First-principles data

With r2SCAN+U, we obtain for FeTiRuO6 (space group #163) a site-resolved magnetic moment (Fe) of 3.98 μ_B, a site-resolved magnetic moment (Ti) of 0.04 μ_B, a site-resolved magnetic moment (Ru) of -1.43 μ_B and a site-resolved magnetic moment (O) of -0.06 μ_B.
With r2SCAN+U, we obtain for Sr2NiFeO6 (space group #225) a site-resolved magnetic moment (Ni) of 1.15 μ_B and a site-resolved magnetic moment (Fe) of 3.23 μ_B.
Calculations on Fe7Al (space group I4/mmm) with DFT (r2SCAN) yield a site-resolved magnetic moment (Al) of -0.15 μ_B.
Calculations on BaCuMnTe3 (space group #63) with r2SCAN+rVV10 yield a site-resolved magnetic moment (Cu) of -0.05 μ_B and a site-resolved magnetic moment (Mn) of 4.26 μ_B.